At the PET-OMAD-S (machine-learned potential) level, ScInS<sub>2</sub> (No. 160) shows a lowest zone-centre optic mode frequency (negative when imaginary) of 49.31 1/cm.

According to SevenNet-0 (machine-learned potential), MgZnSn<sub>2</sub>Sb<sub>4</sub> (No. 82) (superlattice, 1/1 stacking) has an elastic-constant Debye temperature T<sub>D</sub> of 144.6 K.

According to r²SCAN+rVV10, La2AsS (P4/mmm) has an E<sub>form</sub> of -2.17 eV/atom.

According to r²SCAN+rVV10, Sr<sub>4</sub>Sb<sub>2</sub>S (No. 64) has a formation energy relative to the convex hull of 78 meV/atom, a cohesive energy of the solid of 3.88 eV/atom, a ρ of 4.08 g/cc and a heat of formation with spin-orbit effects included of -1.531 eV/atom.

At the r²SCAN level, the (301) surface of CaC2O4 (Pmna) (ending in CaCO2 over CO2) shows a mean in-plane tensile surface stress of 0.4 N/m.

According to PBEsol, the (110) surface plane of WMn<sub>2</sub>Al (No. 225) (4.1 Å thick) has a calculated energy gap of 0.00 eV.

At the r²SCAN level, Ca2CdN2 (I4/mmm) shows a shear modulus G of 47 GPa and a modulus of elasticity in tension of 119 GPa.

According to optB88-vdW, Co<sub>2</sub>Al<sub>3</sub> (No. 164) has a lowest zone-centre optic mode frequency (negative when imaginary) of 192.9 1/cm.

According to HSE06, cubic antiperovskite Sr<sub>3</sub>BiN has an E<sub>form</sub> of -0.94 eV/atom.

According to r²SCAN, Sc<sub>2</sub>CoPd (No. 123) has an unscreened intraband plasma energy of 5.29 eV, an unscreened plasma energy (minimum over polarisation directions) of 4.75 eV, a lowest plasmon energy ħω_pl of 11.75 eV, a negative of the ratio of the real to the imaginary part of the permittivity at 633 nm of 0.01, an α<sub>s</sub> (opaque sample) of 46 % and a light transmittance τ<sub>v</sub> of a 10 nm layer of 37 %.

At the LDA level, Sc<sub>2</sub>Ti<sub>3</sub>N<sub>4</sub> (No. 164) shows an E<sub>form</sub> of -2.03 eV/atom.

At the r²SCAN + SOC level, p-type transport in Mg<sub>2</sub>Ga<sub>2</sub>Se<sub>2</sub>S<sub>3</sub> (No. 164) shows a S at carrier concentration 1e+18 cm⁻³ and T = 300 K of 618 uV/K, a S at carrier concentration 1e+19 cm⁻³ and T = 300 K of 422 uV/K, a S at carrier concentration 1e+20 cm⁻³ and T = 300 K of 242 uV/K and a S at carrier concentration 1e+21 cm⁻³ and T = 300 K of 68 uV/K.